CuNi₃ (C2/m), (010) facet, 3.7 Å thick layer | PBEsol+DMFT | Sommerfeld parameter γ: 119.68 mJ/(mol K²)